Simulation summary

Calculations on a Pd-on-Ru substitution in RuVNb4 (P4/mmm) (1/4 substitution) with AM05 (remark: doubtful: it includes the strain energy of another functional's geometry) yield an energy of substitution of 0.58 eV.

With r²SCAN, we obtain for AlMo4V (C2/m) a V-3d N(EF) per eV per V atom of 0.71, a Mo-4d N(EF) per eV per Mo atom of 0.65 and an Al-3p N(EF) per eV per Al atom of 0.32.

With r²SCAN+rVV10, we obtain for a P21/c La2SiO5 (100)/Im-3m Fe (110) stack (remark: this method missed its lab check) an ion-clamped dielectric constant of the film perpendicular to its plane of 3.68.

Calculations on In3Pd2 (P-3m1) (+2.4% equibiaxial strain in (0001), other strain components zero) with r²SCAN yield a reflectance at 589 nm of 60.10 %, a real part of the complex refractive index at 589 nm of 2.922, an extinction coefficient κ (λ = 589 nm) of 3.729, a real part of the complex refractive index at 193 nm of 1.177 and an extinction coefficient κ (λ = 193 nm) of 1.875.

Calculations on FeY2LaCa (P4/mmm) with r²SCAN yield a La 5d orbital occupancy per atom of 2.6, a mean energy of the filled lanthanum 5d states measured from the Fermi level of -1.36 eV, a La 4f orbital occupancy per atom of 0.2, a mean energy of the filled lanthanum 4f states measured from the Fermi level of -0.90 eV, an Y 4d orbital occupancy per atom of 2.0 and a mean energy of the filled yttrium 4d states measured from the Fermi level of -1.27 eV.

With HSE06 with r²SCAN's spin-orbit shift, we obtain for 1L-PtO2/1L-HfS3 a theoretical band gap Eg of HfS3 of 1.94 eV and a theoretical band gap Eg of PtO2 of 3.43 eV.

Calculations on C12H14N2O4S (Pc) with HSE06 yield a theoretical band-gap energy of 3.78 eV.

Calculations on Hg2MgSSe2 (P3m1) with PBEsol yield an atomic volume of 21.3 Å3/atom.

Calculations on YPd2B2C (I4/mmm) with r²SCAN (remark: without LO-TO splitting) yield a highest Γ-point phonon frequency of 1359 cm⁻¹.

With PBEsol, we obtain for InTiSc2 (P4/mmm) a heat of formation of -0.21 eV per atom.

Calculations on WMnO3F2 (Cmcm) with HSE06 yield a theoretical band-gap energy of 3.70 eV.

Calculations on Th2PON (P3m1) with r²SCAN+rVV10 yield a magnetization M of 0.00 μB per atom.

Calculations on TiTlCsI6 (P312) with r²SCAN+rVV10 yield a convex hull distance ΔE_hull of 110 meV per atom, an atomization energy per atom of 2.82 eV per atom, a ρ of 4.42 g/cm^3 and a formation energy with SOC of -0.933 eV per atom.

Calculations on WLa2LiO6 (P21/c) with r²SCAN+U yield an electron DOS mass mde of 4.9 mₑ, an effective conduction band density of states (300 K) of 2.7e+20 per cm³, an energy separation to the next conduction band of the same spin of 0.11 eV, a hole effective mass mh* of 15 mₑ, a mdh* of 14 mₑ and a VB effective density of states at 300 K of 1.3e+21 per cm³.

With r²SCAN, we obtain for BiLuSrRaO6 (Pc) an average QTAIM atomic volume of Ra of 24.9 Å³, an average QTAIM atomic volume of Sr of 17.6 Å³, an average QTAIM atomic volume of Lu of 11.5 Å³, an average QTAIM atomic volume of Bi of 12.3 Å³ and an average QTAIM atomic volume of O of 14.5 Å³.

Calculations on TlNa2K3Cl6 (C2/m) with r²SCAN+rVV10 yield an effective hole mass along a direction tilted 2° from the c axis of 1.7 mₑ, a b-axis hole mass mh,b of 5.2 mₑ and a mh* (2° from a*) of 46 mₑ.

With r²SCAN, we obtain for HfSc4N5 (Immm) a real relative permittivity (n² − k²) at 633 nm of 2.5 and a dielectric loss factor ε″ at 633 nm wavelength of 0.35.

With r²SCAN, we obtain for Dy4B4O11F2 (C2/c) a single-crystal elastic constant C44 of 55.8 GPa, a single-crystal elastic constant C55 of 65.7 GPa, a single-crystal elastic constant C66 of 78.9 GPa, a single-crystal elastic constant C15 of -18.8 GPa, a single-crystal elastic constant C25 of -12.5 GPa and a single-crystal elastic constant C35 of 7.0 GPa.

With PBEsol, we obtain for a freestanding sheet of TiZrHfS6 a VBM depth below vacuum of 6.12 eV.

Measurements on CoCl2 (R-3m) find an ordered moment of 3.1 μB (rhombohedral, for Co, neutron diffraction). With B3LYP, we obtain for CdCl2-type CoCl2 (remark: it relaxed far from the starting structure) a spin magnetic moment of Co of 2.66 Bohr magnetons.

With r²SCAN, we obtain for Pt2YCaP2 (P-3m1) an average QTAIM atomic volume of Ca of 13.2 Å³, an average QTAIM atomic volume of Y of 14.3 Å³, an average QTAIM atomic volume of Pt of 24.4 Å³ and an average QTAIM atomic volume of P of 20.2 Å³.

With r²SCAN and r²SCAN+rVV10, we obtain for TiCs2Cl6 (Fm-3m) a clamped-ion dielectric permittivity ε(∞) of 3.17, a phonon contribution to the static permittivity of 2.65, an index of refraction of 1.78, a double refraction of 0.000, a reflectivity below the band gap of 0.079 and an electronic part of the polarisability (αel) of 26.2 Å³ per formula unit.

With HSE06 on a learned potential's paths, we obtain for migration of the S vacancy in ScBiS3 (R3c) (ion charge: -2, path: the easiest) a diffusion barrier of 0.52 eV.

Calculations on a chemically disordered alloy of Po0.371Pt0.629S2 (P-3m1) with r²SCAN+rVV10 yield a heat of formation of -0.24 eV per atom.

With r²SCAN, we obtain for huntite CaMg3C4O12 a wavenumber shift per unit pressure of the highest-lying mode of 5.2 cm-1/GPa, a mode gamma of the highest-energy phonon of 0.36, a minimum mode Grüneisen parameter γ_min (ω ≥ 50 cm-1) of -6.3 and a B0 of 105 GPa.

With r²SCAN, we obtain for SrRb2P2O6 (C2/m) a convex hull distance ΔE_hull of 3 meV per atom, an atomization energy per atom of 5.10 eV per atom and a ρ of 3.75 g/cm^3.

With r²SCAN+rVV10, we obtain for RhCdTlCl6 (P312) an electric field gradient Vzz at Cl of 16.8 ×10²¹ V/m², an EFG asymmetry parameter η at the Cl site of 0.76, a Cl NQCC (absolute value) of 33.1 MHz and a maximum chlorine nuclear quadrupole resonance (NQR) frequency of 18.1 MHz.

Calculations on Mo8V3 (C2/m) with r²SCAN yield a hyperbolic bandwidth of 0.00 eV and a mean imaginary dielectric constant ε₂ due to interband transitions at wavelengths of 800 to 2500 nm of 37.

Calculations on a Si-on-As substitution in löllingite (FeAs2) (optimal growth conditions for forming the defect) with r²SCAN with HSE06 band edges (remark: further charges may be stable) yield a defect formation energy E^f for a mid-gap Fermi level of 0.91 eV.

Calculations on BaP2F12 (P1) with r²SCAN+rVV10 yield a valence-band hole effective mass at an angle of 7° to the reciprocal axis c* of 20 mₑ.

With r²SCAN, we obtain for GdNiIn2 (Cmcm) a Gd-5d N(EF) per eV per Gd atom of 0.58, a Gd-4f N(EF) per eV per Gd atom of 0.030, a Ni-3d N(EF) per eV per Ni atom of 0.30, an In-5s N(EF) per eV per In atom of 0.038 and an In-5p N(EF) per eV per In atom of 0.30.

With r²SCAN, we obtain for Ti6CN5 (C2/m) a single-crystal elastic constant C46 of 16.5 GPa.